At the PBEsol level, Ca₆O₅F in #12 shows a bulk modulus B of 100 GPa. At the r2SCAN level, Ca2Th2Ge3 in I213 shows a bulk modulus B of 62 GPa. At the r²SCAN+rVV10 level, SnIn₄CaS₈ in #160 shows a bulk modulus B of 64 GPa. At the r2SCAN level, Zr3C2N in P-3m1 shows a bulk modulus B of 240 GPa.